Simulation summary

HSE06 predicts that the rubidium silver copper bromide RbAgCuBr₆ (Cm, monoclinic) has a calculated band gap of 0.63 eV.

PBEsol predicts that MgCd₄Se₂Te₃ (R3m, rhombohedral) (at 4 GPa) has a min. optical phonon freq. at Γ (imag. as negative) of 14.50 1/cm.

r²SCAN gives Heusler Ni₂ZrAl a rigidity modulus of 35.9 GPa, a modulus of elasticity of 100 GPa, a transverse contraction ratio of 0.40, a mass density of 6.95 g/cc, an inverse volume compressibility of 164 GPa and a universal anisotropy index A^U of 0.33.

rSCAN gives the barium lead oxide Ba₄PbO₅ (I4/m, tetragonal) (remark: doubtful) an effective mass of electrons of 0.60 m_0.

r²SCAN+SOC gives a (110)-oriented surface of MgInSnBi intermetallic (P4mm, tetragonal) (7.3 Å thin film) a near-Fermi-level density of states (DOS, window half-width ≈ 0.2 eV) of 0.545 states/eV per atom.

r²SCAN+rVV10 predicts that Cs3TiCl7 (P4/mbm) has an average partial charge on cesium by Bader partitioning of 0.88 e, an average partial charge on titanium by Bader partitioning of 2.12 e and an average partial charge on chlorine by Bader partitioning of -0.68 e.

HSE06+SOC gives holes in Li5NBr2 (Immm) (remark: The holes are so heavy that they may hop rather than move in bands, which the calculation assumes) a Seebeck coefficient at 900 K and a carrier concentration of 1e+18 cm⁻³ of 902 μV/K, a Seebeck coefficient at 900 K and a carrier concentration of 1e+19 cm⁻³ of 704 μV/K, a Seebeck coefficient at 900 K and a carrier concentration of 1e+20 cm⁻³ of 505 μV/K and a Seebeck coefficient at 900 K and a carrier concentration of 1e+21 cm⁻³ of 307 μV/K.

r²SCAN gives La₂MgZn₄In₃ intermetallic (P-4m2, tetragonal) a g(EF) of 0.35 per eV per atom.